Zr4Mo4Ge3C5 (P-3m1) was studied in DFT-r2SCAN, where its α²F-weighted log-average phonon energy from r2SCAN equals 16.3 meV, its r2SCAN London penetration depth λ_L in the clean limit equals 105 nm, its ξ_0 (clean limit, r2SCAN) equals 32 nm, its spread of SC gap Δ(k) over the FS, r2SCAN equals 58 % and its λ⟨ω²⟩ (r2SCAN) equals 665 meV².